crystal & space group & theory & result \\
\hline
LaCuIn3 & Fmm2 & HISS+SOC & volume of the unit cell 476.2 Å³; number of formula units Z 4 \\
aluminum nitride & No. 216 & GGA-PBEsol & volume of the unit cell (Z = 4) 83.90 Å³ \\